r2SCAN predicts that orthorhombic F4 Na1 Rh1 (#52) has an E_f of -2.20 eV/atom.
r²SCAN+rVV10 gives rhombohedral Nb1 Pt1 Sn1 Te6 (#146) ((0001) plane strained biaxially by +2%, remaining dimensions unchanged) an electronic density of states near the Fermi level (within about 0.2 eV) of 0.432 states/eV per atom, an elastic strain energy of 7.541 meV atom⁻¹ and a mean in-plane stress σ∥ (positive = tensile) of 2.024 GPa.
PET-OMat-S (machine-learned potential) gives AgCuF6 (P312) (+1.2% shear strain between [11-20] and [1-100]) a lowest Γ-point phonon frequency excluding acoustic modes (imaginary reported as negative) of 127.0 cm^-1.
G0W0@r²SCAN, with spin-orbit coupling where it matters, at 300 K gives rhombohedral mercury titanate (#148) an n-type DOS effective mass md* at the G₀W₀ level of 0.78 m_e.
r²SCAN+rVV10 predicts that a thorium mononitride (100)/indium nitride (10-10) stack (remark: this method failed a lab check: work of separation) has a work of interfacial separation of 2.68 J/m2.
r²SCAN+rVV10 predicts that hexagonal Ga1 La3 Mn1 Se7 (#173) has a La-site Vzz of 8.48 ×10²¹ V/m², an electric field gradient asymmetry η at the lanthanum nucleus of 0.93, an absolute value of the nuclear quadrupole coupling constant of lanthanum of 42.2 MHz, a highest NQR transition frequency for La of 8.21 MHz, a Mn-site Vzz of -0.37 ×10²¹ V/m² and an electric field gradient asymmetry η at the manganese nucleus of 0.00.
r²SCAN+U predicts that trigonal Br6 Hg1 Pu1 Tl1 (#163) has a magnetic polarization J of 0.17 T.
r²SCAN+rVV10 gives tetragonal Cu2 O4 Zr1 (#88) a computed minimum direct band gap of 1.18 eV.
r²SCAN with HSE06 band edges predicts that N on O's site in 2H-BaNiO3 (P63/mmc) has a transition level ε(0/+) measured from the VBM of 1.24 eV, a transition level ε(0/+) measured down from the CBM of 2.01 eV, a transition level ε(-/0) measured from the VBM of 2.55 eV and a transition level ε(-/0) measured down from the CBM of 0.70 eV.
r2SCAN gives tetragonal Ag2 F6 In1 (#136) a mass per unit volume of 5.42 g/cm³.
PBE0 predicts that C_{O}–Mg_{Ga} in β-gallium oxide (remark: C_O–Mg_Ga(+5) has rearranged away from the named sites; C_O–Mg_Ga(+5) may not be converged; the host may rearrange around C_O–Mg_Ga(+3); the host may rearrange around C_O–Mg_Ga(+5)) has a transition level ε(3+/5+) measured from the VBM of 2.49 eV.
optB88-vdW predicts that hexagonal Al6 Sc1 Y2 (#191) (using the Y2ScGa6 cell parameters) (remark: doubtful) has an electronic density of states near the Fermi level (within about 0.2 eV) of 0.574 states/eV per atom.